Formula & Symmetry & System & Theory & Result & experiment \\
\hline
NpH3 & P-3m1 & - & DFT-PBEsol & a 3.612 Å; c 6.497 Å; density 10.86 g/cm³; mean NN distance 2.068 Å; d_min(H–first shell) 2.016 Å; d_max from H to its first coordination shell 2.487 Å & NpH3 (P-3c1): density 9.64 g/cm³ (298 K) \\
ZnMgTe2 & P-4m2 & uniaxially strained by -2.4% along [001] & DFT (r2SCAN) & a 4.471 Å; c 6.185 Å; density 4.631 g/cm³; mean NN distance 2.694 Å; d_min(Te–first shell) 2.669 Å; d_max from Te to its first coordination shell 2.769 Å & - \\